Calculated properties

Compound & Space group & Functional & Calculated bandgap [eV] \\
\hline
ZrVSi$_2$ & P4/mmm & DFT-LDA & 0.00 \\
Li2MnNi4Ga3 & R3m & r2SCAN meta-GGA & 0.00 \\
K2AgNbS4 & Fddd & HSE06 hybrid DFT & 3.06 \\
Cr$_3$TiS$_6$ & Cmc2$_1$ & r2SCAN meta-GGA & 0.42 \\